L21 Ir₂MnGa (110), Ir₂MnGa-terminated, with Ir₂MnGa beneath; r2SCAN; outer atoms move out from slab middle (Ga) 0.12 Å; outer atoms move out from slab middle (Ir) -0.14 Å; outer atoms move out from slab middle (Mn) 0.14 Å
InAl4Sb5 (R3m); PBEsol (remark: doubtful); mean electronic relative permittivity 12.81; mean lattice thermal conductivity at 300 K 15.02 W/(m K); lattice thermal conductivity across the c axis at 300 K 17.67 W/(m K); lattice thermal conductivity along the c axis at 300 K 9.705 W/(m K); mean lattice thermal conductivity at 300 K with a single isotope of each element 15.20 W/(m K); long-wavelength refractive index (mean over directions) 3.580
TaNb₆W (P4/mmm, #123); r2SCAN; mean Bader charge (Ta) -0.24 e; mean Bader charge (Nb) 0.21 e; mean Bader charge (W) -1.03 e
Cu13Si2 (P-1); r2SCAN; shear modulus 52.1 GPa; Young's modulus 141 GPa; Poisson ratio 0.36; density 8.46 g/cm³; hydrostatic bulk modulus 163 GPa; universal anisotropy index 2.2
AgCu(NH3)4(SCN)3 (C2/m); r²SCAN+rVV10; net moment 0.00 μB per atom
Ti₂V₂CN₃ (Cmmm, #65); MVS; density of states within about 0.2 eV of the Fermi level 0.488 states/eV per atom
TiGeTe₆ (C2/m, #12); HSE06 + SOC; undoped Seebeck coefficient (300 K) -81 μV/K; undoped Seebeck coefficient (600 K) -18 μV/K; undoped Seebeck coefficient (900 K) 1 μV/K
CaLaAg₄Si₄ (P4/mmm, #123); r2SCAN; electrons per atom (filled shells, Si 3p) 3.3; band centre from the Fermi level (filled shells, Si 3p) -3.08 eV
amorphous Al₂O₃ with a Sr₃Ir metal gate; r²SCAN with HSE06 band edges (remark: a learned potential made the glass; doubtful); hole barrier 5.106 eV
Fe3Al (Fm-3m), neutral Al-on-Fe antisite (next to 8 Fe), 32-atom cell; HSE06; net spin moment of the cell 61.5 μB; largest spin moment on one atom 2.970 μB
GdRu₂B₂ (Fddd, #70); r2SCAN; vibrational free energy (50 K) 56 meV/atom; vibrational free energy (100 K) 54 meV/atom; vibrational free energy (200 K) 40 meV/atom; vibrational free energy (298 K) 18 meV/atom; vibrational free energy (600 K) -88 meV/atom; vibrational free energy (1000 K) -284 meV/atom
RuRh₃ (Pmmm, #47); PBEsol (remark: without LO-TO splitting); top optical phonon 236 cm⁻¹
monoclinic ZrO2 (P21/c), Mg on Zr's site next to interstitial H; r2SCAN; transition level above valence band (-1/-3) 3.79 eV
Cu2Te3 (C2/m); optB86b-vdW; volume 23.1 Å³ per atom
Ag₂Al₂TeSe₃ (C2, #5); HSE06; electronic permittivity 6.21; refractive index 2.49; birefringence 0.068; reflectance below the gap 0.183; electronic polarisability 31.1 Å³ per formula unit
BaCaMgAsP (Cmc2₁, #36), arsenic monovacancy, optimal growth conditions for forming the defect; r²SCAN+rVV10 with HSE06 band edges (remark: further charges may be stable); formation energy with Fermi level at valence band top (charge +2) -0.48 eV; formation energy with Fermi level at valence band top (charge +1) 0.01 eV; formation energy with Fermi level at valence band top (charge 0) 1.30 eV
FeRh₂Cu₂ (R-3m, #166); r²SCAN + SOC; orbital moments (spins along c, Cu) 0.005 μB
V₆ZnGa (Amm2, #38); r2SCAN; mean Bader charge (V) 0.35 e; mean Bader charge (Zn) -0.94 e; mean Bader charge (Ga) -1.14 e
nickelous nitrate (R-3, #148); r²SCAN+U; mean Bader charge (Ni) 1.44 e; mean Bader charge (N) 0.93 e; mean Bader charge (O) -0.55 e
Lu₃B₅O₁₂ (Pmna, #53); r2SCAN; mean Bader basin volume (Lu) 11.3 Å³; mean Bader basin volume (B) 1.2 Å³; mean Bader basin volume (O) 11.7 Å³
Y₂Ga₂Ge₂N (I4/mmm, #139), at 2.5 gigapascals; r2SCAN; change in volume -2.776 %
Na₃CuF₇ (Cm, #8); r²SCAN shifted to the HSE06 gap; calculated onset above band gap 0.01 eV; onset of direct absorption at 10 per μm 2.29 eV; direct absorption at 589 nm 2.2 per μm; efficiency of an ideal solar cell 0.5 μm thick by direct absorption 24.7 %
Cs₂PdF₅ (P4/mmm, #123); HSE06; calculated least direct gap 3.01 eV
K₂Sc₆Se₆S₃ (P-31m, #162); r2SCAN; density 3.71 g/cm³; energy above competing phases 29 meV/atom; cohesive energy 4.91 eV/atom; states at Fermi level 0.29 per eV per atom
Mg₃Nb₂O₈ (C2/m, #12), p-type carriers; r²SCAN + SOC; Seebeck coefficient at 600 K (doping 1e+18 per cm³) 804 μV/K; Seebeck coefficient at 600 K (doping 1e+19 per cm³) 605 μV/K; Seebeck coefficient at 600 K (doping 1e+20 per cm³) 407 μV/K; Seebeck coefficient at 600 K (doping 1e+21 per cm³) 206 μV/K
BaMg₄Ag₂Au (R-3m, #166); r2SCAN; plasma frequency 4.48 eV; rms Fermi velocity 5.93 ×10⁵ m/s; resistivity times mean free path 16.7 ×10⁻¹⁶ Ω m²; lowest plasma frequency 2.62 eV; highest plasma frequency 5.16 eV; resistivity times mean free path along best axis 13.4 ×10⁻¹⁶ Ω m²
Ta₂NbGe₂ (P4/mbm, #127); MACE-MPA-0 (machine-learned potential) (remark: without LO-TO splitting); top optical phonon 250 cm⁻¹
D019 Fe₃Sn, double counting: fixed, bands: r2scan, kelvin: 600; r²SCAN+DMFT at 600 K with a fixed double counting, paramagnetic, with an assumed rate for phonons; resistivity at 600 K by DMFT 134 μΩ cm
Li₃Mg₂NpO₆ (C2/m, #12); r2SCAN; sizes of spin moments (with spin-orbit coupling, Np) 1.65 μB; net spin moment (with spin-orbit coupling) 1.89 μB per formula unit
PdAgAl2 (P4/mmm); r2SCAN; field gradient Vzz (Al) -0.66 ×10²¹ V/m²; field gradient's asymmetry (Al) 0.83; quadrupole coupling size (Al) 2.35 MHz; highest NQR line (Al) 0.639 MHz
SrZr4N6 (Cmcm); r²SCAN + SOC; valence spin splitting 0.00 meV; valence spin splitting coefficient α 0.00 eV Å; conduction spin splitting 0.00 meV; conduction spin splitting coefficient α 0.00 eV Å
amorphous GeSbSe (atomic ratio Ge:Sb:Se = 28:39:33); r²SCAN+rVV10 (remark: a learned potential made the glass; this method failed its lab check; its conductivities tend to be low); Allen-Feldman thermal conductivity (100 K) 0.162 W/(m K); Allen-Feldman thermal conductivity (150 K) 0.170 W/(m K); Allen-Feldman thermal conductivity (200 K) 0.174 W/(m K); Allen-Feldman thermal conductivity (250 K) 0.175 W/(m K); Allen-Feldman thermal conductivity (400 K) 0.177 W/(m K); Allen-Feldman thermal conductivity (500 K) 0.178 W/(m K)